Simulation summary

Ba2ZnTeO6 in Fm-3m
functional: r2SCAN
mean atomic volume: 13.5 A^3/atom

wollastonite (monocalcium silicate) in P-1, oxygen vacancy defect (VO), Wyckoff position 2i (0.24, 0.63, 0.52)
functional: DD-RSH-CAM
charge-state transition level (2+/0) referenced to the VBM: 4.90 eV
charge-state transition level (2+/0) under the CBM: 4.16 eV
charge-state transition level (0/-) referenced to the VBM: 8.47 eV
charge-state transition level (0/-) under the CBM: 0.58 eV

Al2 In1 P2 Sb1 in I-4m2
functional: PBEsol
bulk modulus: 67 GPa

Sc3Zr2In3 in Immm
functional: r2SCAN
remark: metallic, and in good metals electrons carry most of the heat
Pugh ratio (K/G): 1.79
speed of sound (longitudinal): 4.76 km s⁻¹
shear-wave speed c<sub>s</sub>: 2.69 km s⁻¹
mean sound velocity v<sub>m</sub>: 2.99 km s⁻¹
Debye temperature (Θ<sub>D</sub>): 316 K
minimum lattice contribution to the thermal conductivity: 0.71 W/mK

Li7US6 in R3
functional: r2SCAN
CBM effective mass: 22.00 mₑ

P6 Sn2 Sr5 in Pbam, 600 K
functional: r2SCAN+rVV10
100 × F<sub>cubic</sub>/F<sub>harmonic</sub> at classical thermal displacements: 27
four-phonon percentage of the total scattering rate of heat-carrying phonons: 11
wave-like tunneling share of κ<sub>L</sub> in percent: 13

ZnInGaSe3Te in P1, P1 order with 50% unlike pairs
functional: HSE06
calculated band gap E<sub>g</sub>: 1.67 eV

Bi1 Ti1 V1 in I4/mmm
functional: r2SCAN+rVV10
maximum spin moment within an atomic sphere: 1.49 μB

As1 Ge1 Rh2 in Pmc2<sub>1</sub>
functional: r2SCAN
ρ<sub>calc</sub>: 9.57 g/cm^3
formation energy ΔE<sub>cp</sub> relative to the most competing phases: -24 meV atom⁻¹
atomization energy per atom: 5.01 eV atom⁻¹
Fermi-level density of states: 0.16 per eV per atom

La2 Pd2 Rh1 Sc1 Sn3 in Amm2
functional: r2SCAN
calculated band gap including spin-orbit coupling: 0.00 eV

Ca2 Ga3 Pt4 in Cmce
functional: r2SCAN
ρλ along the worst axis: 22.7 ×10⁻¹⁶ Ω m²

film of NbN (10-10) (P-6m2) on CaO<sub>2</sub> (001) (I4/mmm)
functional: r2SCAN+rVV10
shortest interatomic distance across the interface: 2.66 Å
interfacial dipole: 0.29 eV

ZnSc2ZrN4 in I-4
functional: vdW-DF3-opt1
calculated band gap E<sub>g</sub>: 2.58 eV

Ga2 La1 Ni1 Ru1 in I-4m2
functional: r2SCAN
elastic constant C<sub>11</sub>: 159 GPa
elastic constant C<sub>12</sub>: 101 GPa
elastic constant C<sub>13</sub>: 73.7 GPa
elastic constant C<sub>33</sub>: 135 GPa
elastic constant C<sub>44</sub>: 46.3 GPa
elastic constant C<sub>66</sub>: 66.7 GPa

Fe2 Nd2 O3 Se2 in I4/mmm
functional: HSE06
remark: 4f levels left out
calculated band gap E<sub>g</sub>: 2.89 eV

Ag2 Be1 Se4 Sn1 in I-42m
functional: r2SCAN with spin–orbit coupling
remark: The undoped crystal's own electrons and holes change the coefficient by 10 μV/K or more up to 10¹⁸ per cm³ at 300 K, up to 10¹⁹ at 600 K and up to 10²⁰ at 900 K, and the second set's often at heavier doping and lower temperature too. Those values, of which some even have their sign reversed, hang on the gap, and on giving electrons and holes the same relaxation time. r2SCAN usually makes a gap too narrow. HSE06 gives these bands a gap of 0.64 eV
thermopower S (undoped, T = 300 K): -192 uV/K
thermopower S (undoped, T = 600 K): -106 uV/K
thermopower S (undoped, T = 900 K): -98 uV/K